Calculated properties

Task: estimate the DFT-HSE06 result for SnS2 (space group Fd-3m).
Answer: electron complexity factor (HSE06) 2.5, me* (HSE06, lightest direction) 0.43 m0, HSE06 electron effective mass along the heaviest direction 0.43 m0, minimum vertical separation between the two lowest conduction bands near the CBM (HSE06) 0.01 eV, assured Nv*K* for electrons (HSE06) 2.5 and assured HSE06 electron DOS effective mass 0.79 m0

Task: estimate the DFT-HSE06 result for Ba2Bi2O5 (space group P2_1/c, #14).
Answer: electron complexity factor (HSE06) 1, me* (HSE06, lightest direction) 0.44 m0, HSE06 electron effective mass along the heaviest direction 0.79 m0, minimum vertical separation between the two lowest conduction bands near the CBM (HSE06) 0.85 eV, assured Nv*K* for electrons (HSE06) 1 and assured HSE06 electron DOS effective mass 0.61 m0